Computed values

At the DFT (LDA) level, Cr1 Pt12 V3 [Im3̄m] shows an average DOS within approximately ±0.4 eV of the Fermi level of 0.981 states/eV per atom, a spin polarization near the Fermi level of 55.55 %, a Voigt–Reuss–Hill shear modulus of 131.6 GPa, a Hill-averaged Young's modulus of 343.2 GPa, a highest zone-center phonon frequency of the computed cell of 222.8 cm-1 and a largest atomic spin magnetic moment of 3.003 μB. At the r2SCAN with HSE06 band edges level, a substitutional nickel impurity at the dysprosium site in Dy1 P1 S4 [I4₁/acd] (Wyck. 8a, frac. coords. 0 0.25 0.38) (remark: 4f levels left out) shows a trap level Et − Ev (2+/+) of 0.34 eV, a trap depth Ec − Et (2+/+) of 2.87 eV, a trap level Et − Ev (+/0) of 0.46 eV, a trap depth Ec − Et (+/0) of 2.75 eV, a trap level Et − Ev (0/−) of 1.19 eV and a trap depth Ec − Et (0/−) of 2.02 eV. According to r2SCAN with HSE06 band edges, Nb9 O25 P1 [I4̄] (remark: only lower bounds; By its imaginary polar vibration the perfect crystal would distort at 0 K, and these numbers are for the undistorted form) has an n-type pinning energy below the conduction band minimum of -0.55 eV. At the DFT (r2SCAN) level, Au6 Ca1 Y5 [Cmmm] shows an unscreened Drude plasma energy of 4.79 eV, a minimum principal-axis bare plasma energy ħω_p,min of 4.52 eV, a lowest plasmon excitation energy of 11.09 eV, a localized surface plasmon resonance quality factor −ε1/ε2 at 633 nm of 0.79, a solar absorptivity of the opaque material of 36 % and a visible transmittance T_vis at a film thickness of 10 nm of 56 %. At the r2SCAN+rVV10 level, trigonal Te(101̄0) on rhombohedral Bi₂Te₂Se(0001) shows an interface separation energy of 0.23 J/m^2 and a closest atomic contact across the interface of 3.49 Å. At the rMS-RPBEl level, As1 Mg1 P1 Si1 [Cc] shows a directionally averaged hole effective mass (harmonic mean) of 0.328 mₑ. According to r2SCAN+rVV10, Cl6 Dy1 K1 Na2 [R3] has an electron DOS mass mde of 18 mₑ, an effective density of states in the conduction band at room temperature of 1.9e+21 cm⁻³, an energy separation between the two lowest conduction bands of 0.01 eV, an effective mass of holes of 20 mₑ, a density-of-states mass md* for holes of 24 mₑ and a NV (300 K) of 3e+21 cm⁻³. According to r2SCAN + spin-orbit coupling, CB electrons in Ag1 Al1 Se1 Te1 [Cc] has an absolute Seebeck coefficient S(T = 300 K) at doping level N = 1e+18 cm⁻³ of -254 uV/K, an absolute Seebeck coefficient S(T = 300 K) at doping level N = 1e+19 cm⁻³ of -94 uV/K and an absolute Seebeck coefficient S(T = 300 K) at doping level N = 1e+20 cm⁻³ of -25 uV/K. According to DFT (r2SCAN), In1 Pt6 W1 [P4/mmm] has a density of electronic states at εF of 0.49 per eV per atom. According to r2SCAN+rVV10 shifted to the HSE06 gap, C₁₂H₈O₃S [P1̄] has a refractive index n at 22° from [100] (λ = 589 nm) of 1.59, a principal refractive index at 589 nm (26° from b) of 2.01 and a refractive index at 589 nm at 39° to the c axis of 2.10. According to DFT (r2SCAN), Ge3 Rh4 Sb1 Y2 [P4̄m2] has a spectral extent of optical hyperbolicity of 0.00 eV and an average interband dielectric loss factor ε″ over the 800–2500 nm band of 38. According to DFT (r2SCAN), Y3IrPt2Sn3 [P-62m] (remark: metallic, and in good metals electrons carry most of the heat) has an electronic heat conductivity λe at room temperature by the Wiedemann–Franz–Lorenz law of 36 W m-1 K-1, a ratio of bulk to shear moduli (K/G) of 2.31, a speed of sound (longitudinal) of 4.33 km s⁻¹, a transverse sound velocity of 2.27 km s⁻¹, an average acoustic velocity of 2.54 km s⁻¹, a Debye temperature θD of 272 K and a minimum phonon thermal conductivity of 0.64 W m-1 K-1. According to DFT (r2SCAN), germanium diffusing interstitially in β-gallium oxide [C2/m] (+2 charge state) has an Em along [0 1 0] of 0.80 eV, an upper limit on E_mig for (1 0 0) in-plane diffusion of 1.85 eV and an upper limit on E_mig for 3D diffusion of 1.95 eV. According to MS-B86bl, Sr3LaSe4 [Cmmm] (remark: doubtful: it includes the strain energy of another functional's geometry) has a formation energy from the elements of -2.03 eV per atom. According to DFT (r2SCAN), As1 Ge1 P1 Zn1 [R3m] (at T = 300 K) has a median group velocity of heat-carrying phonons along the direction of lowest thermal conductivity of 1.5 km s⁻¹ and a median relaxation time τ of the heat carriers in the most thermally resistive direction of 69 ps. According to DFT (r2SCAN), Ba1 O8 Pt1 V2 [P3̄] (at T = 300 K) has an upper cut-off frequency enclosing 50% of the integrated spectral thermal conductivity κ(ω) of 49 cm-1 and an upper cut-off frequency enclosing 90% of the integrated spectral thermal conductivity κ(ω) of 312 cm-1. According to SG4, PbGeSi6 [Cm] has a volume per atom of 22.1 Å3/atom. According to DFT (r2SCAN), Cu1 Ti1 Zr4 [P4/mmm] has an average QTAIM charge of Zr of 0.33 e, an average QTAIM charge of Ti of -0.08 e and an average QTAIM charge of Cu of -1.26 e. At the r2SCAN+rVV10 level, K2 Mg1 Se4 Zn2 [C2/m] shows an elastic constant C44 of 15.6 GPa, an elastic constant C55 of 17.2 GPa, an elastic constant C66 of 19.2 GPa, an elastic constant C15 of -3.4 GPa, an elastic constant C25 of 2.5 GPa and an elastic constant C35 of 0.2 GPa. At the DFT-PBEsol level, the (1 1 0) face of Mn1 Mo1 Sc2 [P4mm] (4.3 Å slab) shows an E_surf of 1.71 J/m^2. According to DFT-PBEsol, a substitutional silver impurity at the nickel site in Hf1 Ni2 Si2 [I4/mmm] (1 out of 10) has an energy of substitution of 2.09 eV. At the DFT (r2SCAN) level, Cu7 Ge3 [C2/m] shows a bulk modulus K of 134 GPa. According to DFT (r2SCAN), UVC2 [Pnma] has a U-6d N(EF) per eV per U atom of 0.20, a U-5f N(EF) per eV per U atom of 1.95, a V-3d N(EF) per eV per V atom of 0.84 and a C-2p N(EF) per eV per C atom of 0.063. According to r2SCAN+rVV10 with HSE06 band edges, tetragonal SnO₂(101) on ilmenite-type CaSnO₃(0001) has a hole barrier from SnO₂ into CaSnO₃ of -1.57 eV and an electron barrier from CaSnO₃ into SnO₂ of -3.52 eV.